DFT results

| Formula | Space group | Case | Functional | Remark | Result |
|---|---|---|---|---|---|
| TaMo₃S₆Se₂ | P6̄m2, no. 187 | chlorine dopant on a selenium site (Cl_Se), 1 out of 8 | MS-B86bl | - | near-Fermi-level density of states (DOS, window half-width ≈ 0.4 eV) 0.155 states/eV per atom |
| Ga2Al3P3Sb2 | Imm2 | (100) surface, 8.1 Å film | WC | doubtful: it includes the strain energy of another functional's geometry | γ_surf 0.73 J/m2 |
| Ag2FeCuSb2O8 | P-4 | - | HSE06 | doubtful: it relaxed to a cell whose proportions differ from the given one's by over 8% | cell volume per atom 16.0 Å^3/atom |
| K₂PtCl₆ (111) [Fm3̄m]/SnF₃ (111) [Fm3̄m] junction | - | - | r²SCAN+rVV10 with HSE06 band edges | - | barrier height for holes going from the film to the substrate -0.484 eV; barrier height for electrons going from the substrate to the film -1.53 eV |
| Ti₅Co₇(101̄0) slab | P3̄m1, no. 164 | t_film = 8.2 Å | PBEsol+DMFT | - | largest lasting magnetic moment of any d shell in the paramagnetic regime 0.357 μB; maximum short-time (τ = 0) d-shell moment 1.684 μB; QP mass enhancement 1.398 |
| Hf₅Ru₄Ag | P4/mmm, no. 123 | - | r²SCAN | - | N(EF) 0.33 per eV per atom |
| MgCd7Te16 | R-3 | temperature: 300 | r²SCAN+rVV10 | - | lattice thermal conductivity along [001] at 300 K obtained by solving the BTE with r2SCAN force constants 0.74 W/m·K |
| FeV₃O₈ | P1̄, no. 2 | - | r²SCAN+U | - | VB1–VB2 splitting in the spin channel of the VBM 0.06 eV |
| K₅BaNbAs₄ | Cc, no. 9 | - | r²SCAN | - | density ρ 3.16 g/cm³; energy relative to the most stable decomposition products -45 meV per atom; cohesive energy of the solid 3.01 eV/atom |
| AgCuIn₂Te₄(0 0 1) slab | I4̄, no. 82 | outermost layer half a plane of Te, subsurface AgIn, from the bulk band edges | HSE06 | - | surface electron affinity (EA) 3.78 eV |
| Co₄PtNi | P6̄m2, no. 187 | - | LDA | - | magnetic moment 1.26 μB per atom |
| ZrSb4O8 | P-4b2 | - | r²SCAN+rVV10 | - | density ρ 5.32 g/cm³; energy relative to the most stable decomposition products 104 meV per atom; cohesive energy of the solid 4.96 eV/atom |
| Ca₂MgPd₃Al₄ | P4̄m2, no. 115 | - | r²SCAN | - | N(EF) 0.50 per eV per atom |
| Mg₂Fe₃P | R3̄m, no. 166 | - | r²SCAN | - | largest on-site spin moment (sphere-integrated) 2.42 μB |
| BaBiBS₄ | P2₁/m, no. 11 | - | r²SCAN shifted to the HSE06 gap | - | calculated absorption onset energy minus bandgap 0.19 eV; absorption threshold for vertical transitions at α = 10 μm⁻¹ 3.01 eV; α_dir(589 nm) 0.00 per μm; ideal solar cell efficiency for a 0.5 μm thick absorber with direct absorption only 8.1 % |
| α-SnO | - | fluorine dopant on an oxygen site neighboring a tin-site vacancy (F_O–V_Sn) | HSE06 | - | pairing energy (p-type limit, EF = Ev, positive if bound) 0.85 eV; pairing energy (EF = Ev + Eg/2, positive if bound) 0.85 eV; pairing energy (n-type limit, EF = Ec, positive if bound) 0.85 eV; pairing energy (neutral pair from neutral constituents, positive if bound) 1.46 eV |